Simulation summary

At the r2SCAN+U level, CuMg₂Nb₂O₈ in C2/c shows a Vzz(Cu) of 22.3 ×10²¹ V/m², an electric field gradient asymmetry η at the copper nucleus of 0.00, an absolute value of eQV_zz/h at the copper nucleus of 119 MHz, a highest Cu NQR frequency of 59.3 MHz, a Vzz(Mg) of 1.39 ×10²¹ V/m² and an electric field gradient asymmetry η at the magnesium nucleus of 0.47.

According to PBEsol, Sc₄Au₂TlCd in P4/mmm (superlattice period 2 + 2) has a calculated VBM–CBM gap of 0.0 eV.

According to r2SCAN, amorphous Ni50W30B20 (remark: a learned potential made the glass) has an isochoric specific heat capacity from harmonic phonons at 100 K of 0.144 J g⁻¹ K⁻¹, an isochoric specific heat capacity from harmonic phonons at 150 K of 0.192 J g⁻¹ K⁻¹, an isochoric specific heat capacity from harmonic phonons at 200 K of 0.220 J g⁻¹ K⁻¹, an isochoric specific heat capacity from harmonic phonons at 250 K of 0.239 J g⁻¹ K⁻¹, an isochoric specific heat capacity from harmonic phonons at 300 K of 0.251 J g⁻¹ K⁻¹ and an isochoric specific heat capacity from harmonic phonons at 400 K of 0.265 J g⁻¹ K⁻¹.

At the r2SCAN level, ScAl₇O₁₂ in R3c shows a rigidity modulus of 141 GPa and an elastic modulus of 354 GPa.

At the r2SCAN level, Ca₂CuO₃ (dicalcium cuprate) in Immm shows a bulk modulus K of 125 GPa.

At the r2SCAN level, LaYSc₄ in Cmcm shows a La 5d contribution to N(EF) in states per eV per La atom of 0.65, a La 4f contribution to N(EF) in states per eV per La atom of 0.20, an Y 4d contribution to N(EF) in states per eV per Y atom of 0.68 and a Sc 3d contribution to N(EF) in states per eV per Sc atom of 1.20.

At the r2SCAN level, CsNaZn₂P₂ in P-3m1 shows a calculated VBM–CBM gap of 0.9 eV.

According to r2SCAN+U, the (010) face of Ni₃Se₄O₁₀Cl₂ in C2/m (top layer a half layer of NiCl₂, then 3 O) has a change in distance of the outermost Ni atoms from the slab midplane on relaxation of -0.30 Å and a change in distance of the outermost Cl atoms from the slab midplane on relaxation of 0.13 Å.

At the r2SCAN+U level, BaNi3V2O8(OH)2 in R-3m (remark: Some of its fitted couplings may be false, so none of these values can be relied on) shows a paramagnetic Curie temperature θp of -4.4 K.

According to HSE06, an interstitial hydrogen atom complexed with an interstitial hydrogen atom in C-type scandium sesquioxide has a defect magnetic moment μ in the q = +2 state of 0 Bohr magnetons, a defect magnetic moment μ in the q = 0 state of 0 Bohr magnetons and a defect magnetic moment μ in the q = -2 state of 0 Bohr magnetons.

At the r2SCAN level, SrZrRuO₆ in P-31c shows a ΔEf of -2.3 eV/atom.

At the r2SCAN level, La₆Ni₆P₁₇ in I-43m (remark: metallic, and in good metals electrons carry most of the heat) shows an electronic thermal conductivity κe at 300 K estimated using the Wiedemann-Franz law of 8.0 W m⁻¹ K⁻¹, a B/G ratio of 1.65, a longitudinal acoustic velocity of 5.98 km s⁻¹, a transverse speed of sound of 3.46 km s⁻¹, a mean sound speed of 3.84 km s⁻¹, a θD of 434 K and a minimum phonon thermal conductivity of 1.0 W m⁻¹ K⁻¹. When it is measured, the Debye temperature is 380 K (polycrystal, calorimetric, adiabatic calorimetry).